First-principles data

We ran r²SCAN on Sr2NiPt4Ga3 (P-4m2) and found that its Vzz at the Sr nucleus is 2.30 ×10²¹ V/m², its η of the EFG at Sr is 0.15, its magnitude of CQ(Sr) is 17.0 MHz, its highest pure quadrupole resonance frequency of strontium is 2.83 MHz, its Vzz at the Ni nucleus is -0.32 ×10²¹ V/m² and its η of the EFG at Ni is 0.00. When Li2TlInS4 (I-4) is calculated with r²SCAN, the Vzz at the S nucleus is -11.7 ×10²¹ V/m², the η of the EFG at S is 0.74, the magnitude of CQ(S) is 19.6 MHz and the highest pure quadrupole resonance frequency of sulfur is 10.7 MHz. We ran r²SCAN on Y6PdGe2 (P-62m) and found that its Vzz at the Pd nucleus is 11.2 ×10²¹ V/m², its η of the EFG at Pd is 0.00, its magnitude of CQ(Pd) is 178 MHz, its highest pure quadrupole resonance frequency of palladium is 53.5 MHz, its Vzz at the Ge nucleus is 2.48 ×10²¹ V/m² and its η of the EFG at Ge is 0.00. We ran r²SCAN+rVV10 on Y4RuSe2 (Cmcm) and found that its Vzz at the Ru nucleus is -11.6 ×10²¹ V/m², its η of the EFG at Ru is 0.02, its magnitude of CQ(Ru) is 129 MHz, its highest pure quadrupole resonance frequency of ruthenium is 38.6 MHz, its Vzz at the Se nucleus is 1.67 ×10²¹ V/m² and its η of the EFG at Se is 0.75. We ran r²SCAN on MgIn2TiO6 (R3) and found that its Vzz at the Mg nucleus is 0.64 ×10²¹ V/m², its η of the EFG at Mg is 0.00, its magnitude of CQ(Mg) is 3.09 MHz, its highest pure quadrupole resonance frequency of magnesium is 0.927 MHz, its Vzz at the Ti nucleus is 1.58 ×10²¹ V/m² and its η of the EFG at Ti is 0.00. When BaSr2OsO6(O2) (P2/m) is calculated with r²SCAN, the Vzz at the Ba nucleus is 6.77 ×10²¹ V/m², the η of the EFG at Ba is 1, the magnitude of CQ(Ba) is 38.6 MHz, the highest pure quadrupole resonance frequency of barium is 22.3 MHz, the Vzz at the Sr nucleus is 2.55 ×10²¹ V/m² and the η of the EFG at Sr is 0.54. We ran r²SCAN+rVV10 on Na4Bi3MnSe8 (R-3m) and found that its Vzz at the Bi nucleus is 3.24 ×10²¹ V/m², its η of the EFG at Bi is 0.82, its magnitude of CQ(Bi) is 33.1 MHz, its highest pure quadrupole resonance frequency of bismuth is 5.20 MHz and its Vzz at the Mn nucleus is -0.01 ×10²¹ V/m². We ran r²SCAN on Co3Al (Cmcm) and found that its Vzz at the Al nucleus is 0.13 ×10²¹ V/m², its η of the EFG at Al is 0.62, its magnitude of CQ(Al) is 0.475 MHz and its highest pure quadrupole resonance frequency of aluminum is 0.134 MHz.